Simulation summary

We ran r2SCAN with HSE06's shift on non-crystalline Sn–Zr–Mg–Ga–O (13.3 at.% Sn, 9.6 at.% Zr, 7.4 at.% Mg, 6.6 at.% Ga and 63.1 at.% O) (remark: a learned potential made the glass) and found that its refractive index at 633 nm is 1.980.
When holes in Cu3PO4 (I-42m) is calculated with HSE06 + SOC, the highest power factor over relaxation time (300 K) is 19 ×10¹⁰ W/(m K² s), the highest power factor over relaxation time (600 K) is 29 ×10¹⁰ W/(m K² s) and the highest power factor over relaxation time (900 K) is 30 ×10¹⁰ W/(m K² s).
We ran r2SCAN on an AgPdSc₂(100) slab (#123) (terminated by half a plane of Sc, with PdAg beneath) and found that its tensile surface stress averaged over directions is 0.6 N/m.
When NiCo₂Cr (#123) is calculated with r2SCAN, the mean Bader charge (Cr) is 0.79 e, the mean Bader charge (Co) is -0.18 e and the mean Bader charge (Ni) is -0.44 e.
We ran r2SCAN on TaOs₃Rb₂O₁₂ (#166) and found that its hole mass (in the ab plane) is 2.9 m_e and its hole mass (along c) is 5.2 m_e.
We ran r2SCAN on NbNaS₆ (#9) and found that its mean on site force constant (Na) is 19 N/m, its mean on site force constant (Nb) is 319 N/m and its mean on site force constant (S) is 160 N/m.
We ran r2SCAN on Ga₁₂PdLu₄ (#229) and found that its superconducting temperature at other mu star (0.10) is 0.00 K and its superconducting temperature at other mu star (0.16) is 0.00 K.
When a GaLiBr₄(010) slab (#14) (Li-terminated, with Br beneath, from the bulk band edges) is calculated with r2SCAN+rVV10, the surface electron affinity is 3.50 eV.
We ran r2SCAN+rVV10 with HSE06 band edges on rhombohedral Ga₂O₃(101̄1) covered by orthorhombic Ca₂Sn(100) and found that its valence offset (film less substrate) is 4.38 eV and its conduction offset (film less substrate) is 0.12 eV.
We ran r2SCAN on Au₆Mg₅ (#71) and found that its unscreened plasma energy of free electrons is 6.80 eV, its least unscreened plasma energy over polarisations is 5.92 eV, its lowest plasmon is 7.81 eV, its plasmonic quality −ε1/ε2 at 633 nm is 1.6, its sunlight absorbed by an opaque piece is 17 % and its daylight through a 10 nm film is 23 %.
When a neutral Pt vacancy (site 2 of 3) in Pt5Cu6Zn (Immm) (36-atom cell) is calculated with r2SCAN+D3(BJ) (remark: doubtful: the average over energy may be far from the value at the Fermi level itself, and can even change the other way), the density of states within about 0.4 eV of the Fermi level is 0.540 states/eV per atom.
We ran r2SCAN + SOC on electrons in BiRbCs₂F₆ (#225) (remark: The electrons are so heavy that they may hop rather than move in bands, which the calculation assumes) and found that its Seebeck coefficient at 300 K (doping 1e+18 per cm³) is -784 μV/K, its Seebeck coefficient at 300 K (doping 1e+19 per cm³) is -585 μV/K, its Seebeck coefficient at 300 K (doping 1e+20 per cm³) is -386 μV/K and its Seebeck coefficient at 300 K (doping 1e+21 per cm³) is -178 μV/K.